{"compound": "tetragonal Ba2ZnO2ClBr", "space_group": "I4mm", "method": "GAM", "formation energy from the elements [eV atom⁻¹]": -2.00}
{"compound": "Mg3Pd2CuIn3", "space_group": "P-62m", "method": "r²SCAN", "formation energy from the elements [eV atom⁻¹]": -0.39}